Calculated properties

| compound | space group | functional | unit-cell volume [Å³] | number of formula units Z |
|---|---|---|---|---|
| VTiC$_{2}$ | No. 187 | r²SCAN | 38.09 | 1 |
| Pb$_{2}$ZrNbO$_{6}$ | No. 99 | rVV10 | 146.3 | 1 |